## AlTiSe3 (R3m, #160)
r²SCAN+rVV10 results
conventional cell volume (hexagonal axes, 15 atoms): 340.8 Å³
volume per atom: 22.72 Å³

## Au6CuAl2 (Fmmm, #69)
EAM (force field) results
remark: doubtful: it relaxed to a cell whose proportions differ from the given one's by over 8%
conventional cell volume: 592.6 Å³
number of formula units Z: 4
volume per atom: 16.46 Å³

## Cs3MnBr5 (Cmcm, #63)
r²SCAN+rVV10 results
conventional cell volume (Z = 4): 1275 Å³

## Zn3In2Ge3Te9 (P3m1)
r²SCAN+rVV10 results
conventional cell volume: 479.4 Å³
number of formula units Z: 1

## Sc5Ru (C2/m, #12)
r²SCAN results
conventional cell volume: 266.6 Å³
number of formula units Z: 2

## InBNP (P3m1)
rev-vdW-DF2 results
conventional cell volume: 59.47 Å³
number of atoms in the cell: 4
volume per atom: 14.87 Å³

## CrIr3 (Pmmn, #59)
PET-OMat-S (machine-learned potential) results
conventional cell volume (Z = 2): 110.2 Å³

## Mg3Cd3Se2Te4 (P3m1, #156)
r²SCAN results
conventional cell volume (12 atoms): 383.4 Å³

## Li3Ca2Ni3N3 (P2/m, #10)
r²SCAN results
conventional cell volume: 147.4 Å³
number of formula units Z: 1

## GaAlTe3 (Cmc2_1, #36)
LDA results
conventional cell volume (20 atoms): 553.9 Å³
volume per atom: 27.70 Å³

## HfTi2TaNb2N6 (Pmm2, #25)
GGA-PBE results
conventional cell volume: 127.4 Å³
number of formula units Z: 1

## HoNiGe (Pnma, #62)
r²SCAN results
conventional cell volume: 207.2 Å³
number of atoms in the cell: 12

## PbV2O6 (C2/m)
r²SCAN results
conventional cell volume (Z = 2): 235.1 Å³

## W3Pt (Pm-3m, #221)
LAK results
conventional cell volume: 63.29 Å³
number of atoms in the cell: 4
volume per atom: 15.82 Å³

## Sr4RhGa3 (Pmm2, #25)
r²SCAN results
conventional cell volume (Z = 1): 238.7 Å³

## Zr2ZnN (Cmcm, #63)
HSE results
conventional cell volume: 249.9 Å³
number of atoms in the cell: 16
volume per atom: 15.62 Å³

## NdSmO2(O2) (Cm, #8)
r²SCAN results
conventional cell volume (Z = 2): 170.6 Å³

## Cu2In2STeSe2 (C2, #5)
GGA-PBEsol results
conventional cell volume: 390.8 Å³
number of formula units Z: 2
volume per atom: 24.43 Å³

## CaSO3 (P2_1/c, #14)
GGA-PBEsol results
conventional cell volume: 259.1 Å³
number of atoms in the cell: 20
volume per atom: 12.96 Å³

## HfPt5Al4 (P4/mmm)
r²SCAN+SOC results
conventional cell volume (Z = 1): 150.7 Å³

## Pb2CdWO6 (Cm, #8)
r²SCAN+rVV10 results
conventional cell volume: 297.2 Å³
number of atoms in the cell: 20

## MnBr2 (Pn-3m)
r²SCAN+U+rVV10 results
conventional cell volume (6 atoms): 190.7 Å³

## CoNi3 (P4/mmm, #123)
EAM (force field) results
conventional cell volume: 44.41 Å³
number of atoms in the cell: 4

## WAl2 (Cmcm, #63)
HSE12s results
conventional cell volume (Z = 4): 178.7 Å³

## CdHgTe2 (P3m1, #156)
MACE-MPA-0 (machine-learned potential) results
conventional cell volume: 147.5 Å³
number of formula units Z: 1

## Na5WSbSe2S6 (Pm, #6)
r²SCAN results
conventional cell volume: 772.5 Å³
number of atoms in the cell: 30

## PtPb2 (Fm-3m)
SOGGA results
conventional cell volume (12 atoms): 297.2 Å³
volume per atom: 24.77 Å³

## CrMoN2 (P4/mmm, #123)
optB88-vdW results
conventional cell volume (4 atoms): 38.94 Å³

## Sr2H2BrI (P4mm)
LDA results
conventional cell volume: 131.9 Å³
number of atoms in the cell: 6
volume per atom: 21.98 Å³

## Ti6Fe4AlIn (I4/mmm, #139)
GGA-PBEsol results
conventional cell volume (24 atoms): 338.2 Å³

## H2InFeSe4 (Pm, #6)
GGA-PBEsol results
conventional cell volume: 154.2 Å³
number of atoms in the cell: 8

## ZrAl (P4/mmm)
r²SCAN results
conventional cell volume (2 atoms): 38.46 Å³